DFT results

Calculations on intermetallic Y2Ga3Sn3 [#47] with r²SCAN yield a density of states at the Fermi level of 0.42 per eV per atom.